BeSnP2 [I-42d], beryllium antisite on the tin site | r2SCAN with HSE06 band edges (remark: further charges may be stable) | unpaired electrons (charge -1) 1 | unpaired electrons (charge -2) 0.00